Computed values

With r2SCAN with HSE06 band edges, we obtain for a cadmium-on-sulfur antisite in CdBeS$_2$ [Pna2$_1$, orthorhombic] (Wyckoff position 4a (0.05, 0.6, 0.66)) (remark: further charges may be stable) a zero phonon line (hole capture at charge +1) of 2.16 eV, a relaxation energy (hole capture at charge +1) of 0.60 eV, a mean phonon energy (hole capture at charge +1) of 40 meV, a classical barrier to nonradiative capture (hole capture at charge +1) of 1.01 eV, an emission peak if radiative (hole capture at charge +1) of 1.56 eV and an emission width at 300 K (hole capture at charge +1) of 0.45 eV.
Calculations on CGeSi$_4$ [P3m1, trigonal] with PET-OMAD-S (machine-learned potential) yield an elastic constant C44 of 51.12 GPa, a Poisson's ratio (Hill average) of 0.257, a Vickers hardness (empirical estimate) of 8.703 GPa, a longitudinal speed of sound in a polycrystal of 7.414 km/s, a transverse speed of sound in a polycrystal of 4.241 km/s and an elastic Debye temperature of 545.5 K.
With r2SCAN, we obtain for CuFe(NO)(CN)$_5$ [I4mm, tetragonal] an electrons per atom (filled shells, Cu 3d) of 9.2, a band centre from the valence band top (filled shells, Cu 3d) of -1.97 eV, an electrons per atom (filled shells, Fe 3d) of 6.6, a band centre from the valence band top (filled shells, Fe 3d) of -2.49 eV, an electrons per atom (filled shells, C 2p) of 2.5 and a band centre from the valence band top (filled shells, C 2p) of -3.27 eV.
With r2SCAN, we obtain for In$_5$Sn [C2/m, monoclinic] an electrons per atom (filled shells, Sn 5p) of 2.4 and a band centre from the Fermi level (filled shells, Sn 5p) of -2.92 eV.
With HSE06, we obtain for HP3-silicon(IV) sulfide (-0.8% (110) biaxial strain) a calculated band gap of 4.18 eV.
Calculations on holes in Sr$_6$Y$_2$Ga$_4$O$_{15}$ [C2, monoclinic] with r2SCAN+SOC (remark: The holes are so heavy that they may hop rather than move in bands, which the calculation assumes) yield a Seebeck coefficient at 900 K (doping 1e+18 per cm³) of 868 μV/K, a Seebeck coefficient at 900 K (doping 1e+19 per cm³) of 669 μV/K, a Seebeck coefficient at 900 K (doping 1e+20 per cm³) of 471 μV/K and a Seebeck coefficient at 900 K (doping 1e+21 per cm³) of 274 μV/K.
Calculations on MnSiON [Pca2$_1$, orthorhombic] with HSE06 yield an electronic permittivity of 24.8, a refractive index of 4.98, a birefringence of 3.045, a reflectance below the gap of 0.443 and an electronic polarisability of 9.50 Å³ per formula unit.
With r2SCAN, we obtain for Ru4InSn6 [I-42m] a states at Fermi level with spin-orbit coupling of 0.56 per eV per atom.
With r2SCAN, we obtain for Ti2Zn2Sn [Cmmm] (on the lattice of Sc2Zn2Sn) a density of states within about 0.2 eV of the Fermi level of 0.745 states/eV per atom, a Drude plasma energy (mean over directions) of 2.642 eV and a resistivity times mean free path, ρλ (mean over directions) of 17.92 10⁻¹⁶ Ω m².
Calculations on ZrSb [P6$_3$/mmc, hexagonal] with r2SCAN+rVV10 yield an absorption of a small sphere in water (400 to 700 nm) of 15 μm²/μm³ and an absorption of a small sphere in water (700 to 1350 nm) of 5.9 μm²/μm³.
Calculations on Zr$_4$Ir$_7$Ga$_6$ [Im$\bar{3}$m, cubic] with r2SCAN yield an electrons per atom (filled shells, Zr 4d) of 2.9, a band centre from the Fermi level (filled shells, Zr 4d) of -2.96 eV, an electrons per atom (filled shells, Ir 5d) of 7.9, a band centre from the Fermi level (filled shells, Ir 5d) of -3.04 eV, an electrons per atom (filled shells, Ga 4s) of 1.1 and a band centre from the Fermi level (filled shells, Ga 4s) of -7.20 eV.
With r2SCAN and r2SCAN+rVV10, we obtain for Ag$_2$SiTe$_3$ [Cc, monoclinic] an electronic permittivity of 10.8, an ionic permittivity of 1.97, a refractive index of 3.28, a birefringence of 0.252, a reflectance below the gap of 0.284 and an electronic polarisability of 32.6 Å³ per formula unit.
Calculations on La12Co5Ru [C2/m] with anisotropic Eliashberg theory in r2SCAN yield a superconducting temperature by anisotropic Eliashberg theory in r2SCAN of 5.6 K.
Calculations on aluminium monoselenide [R$\bar{3}$m, rhombohedral] with PET-OMAD-S+D3(BJ) (machine-learned potential) yield a volume of 23.4 Å³ per atom.
With PBEsol, we obtain for ScZrN2 [P63/mmc] (wavelength: 633, thickness: 10) a redness a* of -10, a yellowness b* of 11, a chroma C* of 15, a share of sunlight that a flat surface absorbs of 59 %, a transmittance of daylight through a film 10 nm thick of 34 % and a width of the hyperbolic range of photon energy of 0.04 eV.
Calculations on Hf$_3$PtC$_2$ [C2/m, monoclinic] with r2SCAN yield a formation energy of -1.05 eV per atom.